First-principles data

Crystal  Symmetry  Functional  Result
TiFe3Co4  P4/mmm  r2SCAN meta-GGA  unit cell volume (8 atoms) 94.96 Å³
H₂Li₃  R3̄m, #166  vdW-DF-cx  cell volume (hexagonal axes) 157.2 Å³; number of formula units Z 3; volume per atom 10.48 Å³
HfS₂SnTe₂  P3̄m1, #164  rev-vdW-DF2  unit cell volume (Z = 1) 156.4 Å³; volume per atom 26.06 Å³
Br₆KPb₂Tl  R3, #146  SOGGA  cell volume V (hexagonal axes) 1110 Å³; number of atoms in the cell 30
AgAu₆  P4/mmm, #123  r2SCAN meta-GGA  volume of the unit cell 131.7 Å³; number of atoms in the cell 7
AuPSr  P6̄m2, #187  HSE06 hybrid DFT  unit cell volume (Z = 3) 208.3 Å³
C₅CrMoSi₃  R3m, #160  SevenNet-l3i5 (machine-learned potential)  unit-cell volume (hexagonal axes, 30 atoms) 329.7 Å³
ScNpZrO6  P42nm  r2SCAN meta-GGA  unit cell volume (Z = 2) 239.0 Å³
GaAlSb2  Pmm2  DFT (PBEsol)  unit cell volume 347.5 Å³; number of formula units Z 3
As₂Ge₃Te₆  R3̄m, #166  vdW-DF3-opt2  cell volume (hexagonal axes) 896.9 Å³; number of formula units Z 3
Th2Pt2In  Cmmm  r2SCAN meta-GGA  unit cell volume (10 atoms) 247.0 Å³; volume per atom 24.70 Å³
AlRuTaTi  P4mm, #99  DFT (PBE)  volume of the conventional unit cell (4 atoms) 64.49 Å³; volume per atom 16.12 Å³
AsGa₃InP₃  Pm, #6  MS2  unit cell volume 179.5 Å³; number of formula units Z 1
Ag₂BiPSr  I4mm, #107  r2SCAN meta-GGA  unit cell volume (Z = 2) 242.7 Å³
Hg₂MgO₃  P1, #1  rev-vdW-DF2  conventional cell volume 172.6 Å³; number of atoms in the cell 12
Mg₃Se₂Te₃Zn₂  Imm2, #44  r2SCAN meta-GGA  conventional cell volume (20 atoms) 576.2 Å³
CuGeInNi₄  P4/mmm, #123  r2SCAN meta-GGA  unit-cell volume (7 atoms) 91.14 Å³; volume per atom 13.02 Å³
C15 LaRu₂  -  B3LYP  unit cell volume (24 atoms) 476.9 Å³
CaMg₄Sn₅  P4/mmm, #123  r2SCAN meta-GGA  unit cell volume (10 atoms) 246.9 Å³; volume per atom 24.69 Å³
γ-copper(I) iodide  F4̄3m, #216  HSE06+D3  unit cell volume (Z = 4) 212.2 Å³
Au₄InLu  Cmmm, #65  SOGGA11  unit cell volume (12 atoms) 234.6 Å³; volume per atom 19.55 Å³
B₄Dy₄Fe₁₃  Cmmm, #65  DFT (PBE)  conventional cell volume 592.2 Å³; number of atoms in the cell 42
AuNbTi₂  P4/mmm, #123  r2SCAN meta-GGA  unit cell volume 67.96 Å³; number of formula units Z 1
Mg2Co2Sn  P4/mbm  DFT (PBEsol)  volume of the unit cell 162.6 Å³; number of atoms in the cell 10; volume per atom 16.26 Å³